Compound, Symmetry, Functional, Result
Ba2PbTe3, P-3m1, HSE06, unit cell volume (Z = 1) 243.1 Å³
Bi3CsTe2Y4, R-3m, r2SCAN+rVV10, "unit cell volume (hexagonal axes, Z = 3) 1026 Å³; volume per atom 34.19 Å³"